First-principles data

intermetallic Ir$_{3}$Rh in Pm$\bar{3}$m, cubic
functional: r2SCAN
lowest zone-center optical phonon frequency (negative if imaginary): 137.2 1/cm